| Crystal | Space group | Method | Density of states effective mass for electrons [m₀] | N_c at 300 K [cm^-3] | Spacing of the two lowest conduction bands in the spin channel of the CBM [eV] | Spin splitting between the conduction band edges [eV] | m*_DOS,h [m₀] | Effective valence band density of states (300 K) [cm^-3] |
|---|---|---|---|---|---|---|---|---|
| Na4Pu3AsS8 | R-3m, No. 166 | r2SCAN | 15 | 1.5e+21 | 0.00 | 0.15 | 19 | 2.1e+21 |